Computed values

r2SCAN+rVV10 gives the (301) surface plane of TaOsB (Pmma) a work function of 4.59 eV.

DFT (r2SCAN) gives the (111) surface of Hf2BC (Cmcm) a work function of 3.79 eV.

DFT (r2SCAN) predicts that the (111) surface plane of Bi$_3$Ti$_3$O$_{11}$ (Pn$\bar{3}$) has a work function of 5.88 eV.

DFT (LDA) gives the (100) surface plane of TiAl3-type VPt$_3$ (7.7 Å film) (remark: doubtful) a work function of 5.55 eV.

DFT (r2SCAN) predicts that the (011) surface of MnP-type NiSi (Pnma) (ending in Si over Ni) has a work function of 4.79 eV. When NiSi (Pnma) is measured, the work function is 4.84 eV.

DFT (r2SCAN) gives the (100) surface of A15 Ti3Ir (Pm-3n) (ending in Ti over Ti2Ir) a work function of 3.47 eV.

DFT (r2SCAN) gives the (001) surface plane of Tb$_6$RhCd$_5$ (Immm) a work function of 3.68 eV.

hybrid DFT (HSE06) gives a (010)-oriented film of AgInTiS$_3$ (about 8 Å thick (on the ordered crystal's own axes), with Hg for the outermost In) (remark: doubtful: this k-mesh is coarse for a metal) a work function of 5.07 eV.